Computed values

CaLa2Co4Ga2 in C2/m; DFT-r2SCAN; maximum ρλ over the transport axes 48.1 ×10⁻¹⁶ Ω m²; charge-current spin polarization Pj 74 %
Mg2Al17 in R-3m; DFT-r2SCAN; maximum ρλ over the transport axes 9.60 ×10⁻¹⁶ Ω m²
Ti4Co2In5 in P2/m, no. 10; DFT-r2SCAN; maximum ρλ over the transport axes 70.3 ×10⁻¹⁶ Ω m²
Li2CeFeH8 in P2/m, no. 10; DFT-r2SCAN; maximum ρλ over the transport axes 803 ×10⁻¹⁶ Ω m²; charge-current spin polarization Pj 100 %
GaGe2Si in I-42d, no. 122; DFT-r2SCAN; maximum ρλ over the transport axes 16.3 ×10⁻¹⁶ Ω m²
BaPd2Zn5 in Immm; DFT-r2SCAN; maximum ρλ over the transport axes 18.3 ×10⁻¹⁶ Ω m²
La8Ir3Au3N in R-3m, no. 166; DFT-r2SCAN; maximum ρλ over the transport axes 33.8 ×10⁻¹⁶ Ω m²
La3RhSn in Pnma, no. 62; DFT-r2SCAN; maximum ρλ over the transport axes 96.4 ×10⁻¹⁶ Ω m²
Sc4Co2IrCu in R-3m, no. 166; DFT-r2SCAN; maximum ρλ over the transport axes 17.3 ×10⁻¹⁶ Ω m²
Y2WMoC3 in Cm, no. 8; DFT-r2SCAN; maximum ρλ over the transport axes 37.7 ×10⁻¹⁶ Ω m²
La3Rh2Au2Ge4 in Immm, no. 71; DFT-r2SCAN; maximum ρλ over the transport axes 22.6 ×10⁻¹⁶ Ω m²
SrY3Al8 in R3m, no. 160; DFT-r2SCAN; maximum ρλ over the transport axes 19.8 ×10⁻¹⁶ Ω m²
SrRh6SiAs3 in P-6m2; DFT-r2SCAN; maximum ρλ over the transport axes 19.5 ×10⁻¹⁶ Ω m²
K3NpZr2S6 in C2/m; DFT-r2SCAN; maximum ρλ over the transport axes 468 ×10⁻¹⁶ Ω m²
Cu3Co4ZrO12 in Immm, no. 71; r2SCAN+U; maximum ρλ over the transport axes 703 ×10⁻¹⁶ Ω m²; charge-current spin polarization Pj 58 %
PrPtSn in P-62m, no. 189; DFT-r2SCAN; maximum ρλ over the transport axes 56.2 ×10⁻¹⁶ Ω m²